| Formula | Space group | Case | Functional | Result |
|---|---|---|---|---|
| ScAl2N3 | I-4m2 | +2% uniaxial strain along [001] | DD-RSH-CAM | calculated VBM–CBM gap 4.26 eV |
| Al1 Cu2 In1 S3 Se1 | P1 | at 300 K | DFT (r2SCAN) | lattice thermal conductivity 5.6 W/m·K; lattice thermal conductivity κ_l in the absence of isotopic disorder 5.6 W/m·K; lattice thermal conductivity κ_L for 100 nm grains 2.3 W/m·K; lattice component of thermal diffusivity 3.1 mm²/s; ρc_v 1.83 MJ/(m³ K); heat-capacity-weighted mean anharmonic linewidth relative to frequency (%) 3.5 |
| Ga2O3 | R3m | -1.5% biaxial strain in the (0001) plane | optB88-vdW | energy relative to the unstrained structure 6.553 meV per atom; mean in-plane stress (negative in compression) -6.640 GPa |
| Co1 Gd1 Ge1 | Pnma | - | DFT (r2SCAN) | G 59.0 GPa; elastic modulus 142 GPa; ν 0.20; density 8.75 g/cm³; inverse volume compressibility 77.4 GPa; universal elastic anisotropy index 0.74 |